{"compound": "Sb2OTe2", "space_group": "C2/m", "method": "r²SCAN+rVV10", "b-axis hole mass m_h,b [m_0]": 0.34, "effective mass of holes at 16° to the ab-plane normal [m_0]": 0.36, "hole mass 16° off the a-axis [m_0]": 10}
{"compound": "tetragonal Y3Cu2Au", "space_group": "No. 123", "method": "r²SCAN", "per-atom electron population of the occupied Y(4d) states": 2.2, "mean energy of the filled yttrium 4d states measured from the Fermi level [eV]": -2.10, "per-atom electron population of the occupied Cu(3d) states": 9.7, "mean energy of the filled copper 3d states measured from the Fermi level [eV]": -3.09, "per-atom electron population of the occupied Au(5d) states": 9.6, "mean energy of the filled gold 5d states measured from the Fermi level [eV]": -5.17}
{"compound": "triclinic Sc4Hf3O12", "space_group": "No. 1", "method": "r²SCAN + spin-orbit coupling", "valence-band spin splitting Δ_v [meV]": 6, "SOC-induced conduction-band spin splitting [meV]": 3}
{"compound": "rhombohedral RbIn2NpI6", "space_group": "No. 146", "method": "r²SCAN+rVV10", "hole effective mass in the ab plane [m_0]": 0.81, "c-axis hole effective mass [m_0]": 1.4}